First-principles data

FeIn2O4 (iron indium oxide) (I4_1/amd, #141) by r2SCAN+U → lattice vibrational entropy at 50 K 10.5 J/(mol K), lattice vibrational entropy at 100 K 38.5 J/(mol K), lattice vibrational entropy at 200 K 98.7 J/(mol K), lattice vibrational entropy at 298 K 149.8 J/(mol K), lattice vibrational entropy at 600 K 258.3 J/(mol K), lattice vibrational entropy at 1000 K 344.4 J/(mol K)
CuEuSF (P4/nmm, #129) by DFT-r2SCAN → lattice vibrational entropy at 50 K 18.0 J/(mol K), lattice vibrational entropy at 100 K 50.8 J/(mol K), lattice vibrational entropy at 200 K 102.8 J/(mol K), lattice vibrational entropy at 298 K 138.8 J/(mol K), lattice vibrational entropy at 600 K 206.0 J/(mol K), lattice vibrational entropy at 1000 K 256.4 J/(mol K)
In6WO12 (indium tungsten oxide) (R-3, #148) by DFT-r2SCAN → lattice vibrational entropy at 50 K 30 J/(mol K), lattice vibrational entropy at 100 K 110 J/(mol K), lattice vibrational entropy at 200 K 270 J/(mol K), lattice vibrational entropy at 298 K 405 J/(mol K), lattice vibrational entropy at 600 K 694 J/(mol K), lattice vibrational entropy at 1000 K 925 J/(mol K)
WMn2B4 (tungsten manganese boride) (Immm, #71) by DFT-r2SCAN → lattice vibrational entropy at 50 K 2.8 J/(mol K), lattice vibrational entropy at 100 K 18.9 J/(mol K), lattice vibrational entropy at 200 K 61.6 J/(mol K), lattice vibrational entropy at 298 K 102.9 J/(mol K), lattice vibrational entropy at 600 K 200.9 J/(mol K), lattice vibrational entropy at 1000 K 284.2 J/(mol K)
SrCd2P2 (strontium cadmium phosphide) (P-3m1, #164) by DFT-r2SCAN → lattice vibrational entropy at 50 K 24.5 J/(mol K), lattice vibrational entropy at 100 K 69.0 J/(mol K), lattice vibrational entropy at 200 K 137.0 J/(mol K), lattice vibrational entropy at 298 K 182.5 J/(mol K), lattice vibrational entropy at 600 K 267.0 J/(mol K), lattice vibrational entropy at 1000 K 330.5 J/(mol K)
UNa2O2Se2 (C2/m, #12) by DFT-r2SCAN → lattice vibrational entropy at 50 K 35.0 J/(mol K), lattice vibrational entropy at 100 K 93.8 J/(mol K), lattice vibrational entropy at 200 K 182.7 J/(mol K), lattice vibrational entropy at 298 K 242.9 J/(mol K), lattice vibrational entropy at 600 K 357.7 J/(mol K), lattice vibrational entropy at 1000 K 445.2 J/(mol K)
Sc5GeTe4 (I4/m) by DFT-r2SCAN → lattice vibrational entropy at 50 K 45 J/(mol K), lattice vibrational entropy at 100 K 136 J/(mol K), lattice vibrational entropy at 200 K 277 J/(mol K), lattice vibrational entropy at 298 K 370 J/(mol K), lattice vibrational entropy at 600 K 540 J/(mol K), lattice vibrational entropy at 1000 K 667 J/(mol K)
Na2CN2 (sodium cyanamide) (C2/m, #12) by DFT-r2SCAN → lattice vibrational entropy at 50 K 5.5 J/(mol K), lattice vibrational entropy at 100 K 26.5 J/(mol K), lattice vibrational entropy at 200 K 71.5 J/(mol K), lattice vibrational entropy at 298 K 106.0 J/(mol K), lattice vibrational entropy at 600 K 176.5 J/(mol K), lattice vibrational entropy at 1000 K 234.0 J/(mol K)
Al2SbP (I-42d, #122) by r2SCAN+rVV10 → lattice vibrational entropy at 50 K 10.0 J/(mol K), lattice vibrational entropy at 100 K 31.6 J/(mol K), lattice vibrational entropy at 200 K 72.8 J/(mol K), lattice vibrational entropy at 298 K 105.2 J/(mol K), lattice vibrational entropy at 600 K 169.6 J/(mol K), lattice vibrational entropy at 1000 K 219.2 J/(mol K)
Cs2Ni3S4 (Fmmm) by DFT-r2SCAN → lattice vibrational entropy at 50 K 45.9 J/(mol K), lattice vibrational entropy at 100 K 110.7 J/(mol K), lattice vibrational entropy at 200 K 218.7 J/(mol K), lattice vibrational entropy at 298 K 296.1 J/(mol K), lattice vibrational entropy at 600 K 445.5 J/(mol K), lattice vibrational entropy at 1000 K 558.0 J/(mol K)
CuHfSiAs (P4/nmm, #129) by DFT-r2SCAN → lattice vibrational entropy at 50 K 10.0 J/(mol K), lattice vibrational entropy at 100 K 38.0 J/(mol K), lattice vibrational entropy at 200 K 88.4 J/(mol K), lattice vibrational entropy at 298 K 123.6 J/(mol K), lattice vibrational entropy at 600 K 190.8 J/(mol K), lattice vibrational entropy at 1000 K 240.8 J/(mol K)
RbBe2F5 (rubidium beryllium fluoride) (C2, #5) by DFT-r2SCAN → lattice vibrational entropy at 50 K 25.6 J/(mol K), lattice vibrational entropy at 100 K 66.4 J/(mol K), lattice vibrational entropy at 200 K 134.4 J/(mol K), lattice vibrational entropy at 298 K 188.0 J/(mol K), lattice vibrational entropy at 600 K 303.2 J/(mol K), lattice vibrational entropy at 1000 K 398.4 J/(mol K)
Sc3SiSe2 (C2/c, #15) by DFT-r2SCAN → lattice vibrational entropy at 50 K 11.4 J/(mol K), lattice vibrational entropy at 100 K 49.8 J/(mol K), lattice vibrational entropy at 200 K 123.6 J/(mol K), lattice vibrational entropy at 298 K 176.4 J/(mol K), lattice vibrational entropy at 600 K 276.0 J/(mol K), lattice vibrational entropy at 1000 K 351.6 J/(mol K)
CaSrSeS (R3m, #160) by r2SCAN+rVV10 → lattice vibrational entropy at 50 K 12.0 J/(mol K), lattice vibrational entropy at 100 K 44.4 J/(mol K), lattice vibrational entropy at 200 K 98.8 J/(mol K), lattice vibrational entropy at 298 K 135.6 J/(mol K), lattice vibrational entropy at 600 K 203.6 J/(mol K), lattice vibrational entropy at 1000 K 254.0 J/(mol K)
SnH5C2PO3 (Cc, #9) by r2SCAN+rVV10 → lattice vibrational entropy at 50 K 23 J/(mol K), lattice vibrational entropy at 100 K 59 J/(mol K), lattice vibrational entropy at 200 K 121 J/(mol K), lattice vibrational entropy at 298 K 172 J/(mol K), lattice vibrational entropy at 600 K 292 J/(mol K), lattice vibrational entropy at 1000 K 406 J/(mol K)
CaAg2MgF6 (calcium silver magnesium fluoride) (P2_1/c, #14) by DFT-r2SCAN → lattice vibrational entropy at 50 K 38 J/(mol K), lattice vibrational entropy at 100 K 103 J/(mol K), lattice vibrational entropy at 200 K 216 J/(mol K), lattice vibrational entropy at 298 K 300 J/(mol K), lattice vibrational entropy at 600 K 463 J/(mol K), lattice vibrational entropy at 1000 K 587 J/(mol K)
BaMg3Sn2 intermetallic (C2/m, #12) by DFT-r2SCAN → lattice vibrational entropy at 50 K 34.8 J/(mol K), lattice vibrational entropy at 100 K 93.0 J/(mol K), lattice vibrational entropy at 200 K 178.2 J/(mol K), lattice vibrational entropy at 298 K 234.0 J/(mol K), lattice vibrational entropy at 600 K 336.0 J/(mol K), lattice vibrational entropy at 1000 K 411.6 J/(mol K)
AuAsO4 (C2/c) by DFT-r2SCAN → lattice vibrational entropy at 50 K 14.4 J/(mol K), lattice vibrational entropy at 100 K 39.0 J/(mol K), lattice vibrational entropy at 200 K 85.2 J/(mol K), lattice vibrational entropy at 298 K 123.6 J/(mol K), lattice vibrational entropy at 600 K 209.4 J/(mol K), lattice vibrational entropy at 1000 K 280.8 J/(mol K)
LiGdCl4 (lithium gadolinium chloride) (I4_1/a, #88) by DFT-r2SCAN → lattice vibrational entropy at 50 K 24.0 J/(mol K), lattice vibrational entropy at 100 K 70.8 J/(mol K), lattice vibrational entropy at 200 K 148.2 J/(mol K), lattice vibrational entropy at 298 K 201.6 J/(mol K), lattice vibrational entropy at 600 K 302.4 J/(mol K), lattice vibrational entropy at 1000 K 378.0 J/(mol K)
YPb2SbO6 (C2/c, #15) by DFT-r2SCAN → lattice vibrational entropy at 50 K 35 J/(mol K), lattice vibrational entropy at 100 K 91 J/(mol K), lattice vibrational entropy at 200 K 189 J/(mol K), lattice vibrational entropy at 298 K 266 J/(mol K), lattice vibrational entropy at 600 K 422 J/(mol K), lattice vibrational entropy at 1000 K 545 J/(mol K)
InAgTeSe (Cc, #9) by r2SCAN+rVV10 → lattice vibrational entropy at 50 K 41.6 J/(mol K), lattice vibrational entropy at 100 K 86.0 J/(mol K), lattice vibrational entropy at 200 K 146.4 J/(mol K), lattice vibrational entropy at 298 K 184.4 J/(mol K), lattice vibrational entropy at 600 K 252.8 J/(mol K), lattice vibrational entropy at 1000 K 303.6 J/(mol K)
CuGaI4 (copper gallium iodide) (I-4, #82) by r2SCAN+rVV10 → lattice vibrational entropy at 50 K 67.2 J/(mol K), lattice vibrational entropy at 100 K 139.2 J/(mol K), lattice vibrational entropy at 200 K 231.6 J/(mol K), lattice vibrational entropy at 298 K 288.6 J/(mol K), lattice vibrational entropy at 600 K 391.8 J/(mol K), lattice vibrational entropy at 1000 K 468.0 J/(mol K)
KCuHfSe2S (Cmcm) by DFT-r2SCAN → lattice vibrational entropy at 50 K 29.4 J/(mol K), lattice vibrational entropy at 100 K 84.6 J/(mol K), lattice vibrational entropy at 200 K 168.6 J/(mol K), lattice vibrational entropy at 298 K 223.8 J/(mol K), lattice vibrational entropy at 600 K 325.8 J/(mol K), lattice vibrational entropy at 1000 K 401.4 J/(mol K)
YP3O9 (C2221) by DFT-r2SCAN → lattice vibrational entropy at 50 K 16 J/(mol K), lattice vibrational entropy at 100 K 55 J/(mol K), lattice vibrational entropy at 200 K 136 J/(mol K), lattice vibrational entropy at 298 K 208 J/(mol K), lattice vibrational entropy at 600 K 377 J/(mol K), lattice vibrational entropy at 1000 K 524 J/(mol K)
Ag5CuF8 (silver copper fluoride) (I-4, #82) by DFT-r2SCAN → lattice vibrational entropy at 50 K 88 J/(mol K), lattice vibrational entropy at 100 K 204 J/(mol K), lattice vibrational entropy at 200 K 384 J/(mol K), lattice vibrational entropy at 298 K 507 J/(mol K), lattice vibrational entropy at 600 K 741 J/(mol K), lattice vibrational entropy at 1000 K 917 J/(mol K)
NaBaBO3 (C2/m) by DFT-r2SCAN → lattice vibrational entropy at 50 K 11.4 J/(mol K), lattice vibrational entropy at 100 K 40.2 J/(mol K), lattice vibrational entropy at 200 K 94.2 J/(mol K), lattice vibrational entropy at 298 K 134.4 J/(mol K), lattice vibrational entropy at 600 K 219.0 J/(mol K), lattice vibrational entropy at 1000 K 289.2 J/(mol K)
Cu2Si2AsP3 (C2, #5) by DFT-r2SCAN → lattice vibrational entropy at 50 K 18.4 J/(mol K), lattice vibrational entropy at 100 K 60.8 J/(mol K), lattice vibrational entropy at 200 K 143.2 J/(mol K), lattice vibrational entropy at 298 K 207.2 J/(mol K), lattice vibrational entropy at 600 K 336.0 J/(mol K), lattice vibrational entropy at 1000 K 436.0 J/(mol K)
V5Ge3B (P6_3/mcm, #193) by DFT-r2SCAN → lattice vibrational entropy at 50 K 7.2 J/(mol K), lattice vibrational entropy at 100 K 43.2 J/(mol K), lattice vibrational entropy at 200 K 134.1 J/(mol K), lattice vibrational entropy at 298 K 205.2 J/(mol K), lattice vibrational entropy at 600 K 350.1 J/(mol K), lattice vibrational entropy at 1000 K 461.7 J/(mol K)
TmSO5H (P2_1/c, #14) by DFT-r2SCAN → lattice vibrational entropy at 50 K 9.6 J/(mol K), lattice vibrational entropy at 100 K 34.4 J/(mol K), lattice vibrational entropy at 200 K 84.8 J/(mol K), lattice vibrational entropy at 298 K 128.8 J/(mol K), lattice vibrational entropy at 600 K 230.4 J/(mol K), lattice vibrational entropy at 1000 K 319.2 J/(mol K)
CoN2H6Cl2 (C2/m, #12) by r2SCAN+U+rVV10 → lattice vibrational entropy at 50 K 19 J/(mol K), lattice vibrational entropy at 100 K 62 J/(mol K), lattice vibrational entropy at 200 K 136 J/(mol K), lattice vibrational entropy at 298 K 191 J/(mol K), lattice vibrational entropy at 600 K 309 J/(mol K), lattice vibrational entropy at 1000 K 410 J/(mol K)
ScKTeSe (R3m, #160) by r2SCAN+rVV10 → lattice vibrational entropy at 50 K 18.4 J/(mol K), lattice vibrational entropy at 100 K 57.6 J/(mol K), lattice vibrational entropy at 200 K 115.6 J/(mol K), lattice vibrational entropy at 298 K 153.2 J/(mol K), lattice vibrational entropy at 600 K 221.2 J/(mol K), lattice vibrational entropy at 1000 K 272.0 J/(mol K)
ZnInCrSe4 (zinc indium chromium selenide) (Imma, #74) by DFT-r2SCAN → lattice vibrational entropy at 50 K 28.7 J/(mol K), lattice vibrational entropy at 100 K 88.2 J/(mol K), lattice vibrational entropy at 200 K 184.8 J/(mol K), lattice vibrational entropy at 298 K 249.2 J/(mol K), lattice vibrational entropy at 600 K 368.2 J/(mol K), lattice vibrational entropy at 1000 K 456.4 J/(mol K)